NbW$_3$CN$_3$ in Amm2, orthorhombic was studied in r²SCAN, where its unit cell volume equals 166.4 Å³, its number of atoms in the cell equals 16 and its volume per atom equals 10.40 Å³.